Computed values

Compound, Symmetry, Functional, Remark, Result
In3Ce, #221, PBE0, -, cell volume V 105.3 Å³; number of atoms in the cell 4
ZnCd2CuO4, #156, MACE-MPA-0 (machine-learned potential), -, conventional cell volume (Z = 1) 115.2 Å³
NbWTiC3, #156, DFT (r2SCAN), -, volume of the conventional unit cell 63.38 Å³; number of formula units Z 1
Zn3Cd2S3Se2, #160, Stillinger-Weber (force field), -, unit cell volume (hexagonal axes) 687.9 Å³; number of formula units Z 3
TiLuO3Cl, #12, DFT (PBE), -, unit cell volume (24 atoms) 356.4 Å³
HfSc2N3, #164, r2SCAN+rVV10, -, unit cell volume (6 atoms) 68.16 Å³
C10H10Au2Cl2N2O2, P-1, r2SCAN+rVV10, -, unit cell volume (56 atoms) 688.9 Å³
Au2Mg10Ba, #69, DFT (r2SCAN), -, volume of the unit cell 1213 Å³; number of atoms in the cell 52
chalcopyrite FeCuS2, -, rVV10, -, volume of the conventional unit cell 291.2 Å³; number of formula units Z 4
1T-CrTe2, P-3m1, DFT (LDA), -, unit cell volume (Z = 1) 69.44 Å³
simple cubic Sn, -, vdW-DF-cx, -, cell volume 28.91 Å³; number of atoms in the cell 1
InB3As2SbP, #6, PET-MAD-S 1.6 (machine-learned potential), -, cell volume 151.8 Å³; number of formula units Z 1; volume per atom 18.97 Å³
Pb2AlLiO6, #123, DFT (PBE), -, volume of the unit cell (10 atoms) 145.6 Å³
W3HfN2, #99, DFT (PBEsol), -, conventional cell volume (6 atoms) 74.33 Å³
GaAuNI, #160, DFT (LDA), doubtful: it relaxed to a cell whose proportions differ from the given one's by over 8%, cell volume (hexagonal axes) 230.4 Å³; number of atoms in the cell 12; volume per atom 19.20 Å³
HfZrAg2, P4mm, DFT (r2SCAN), -, unit cell volume 78.60 Å³; number of formula units Z 1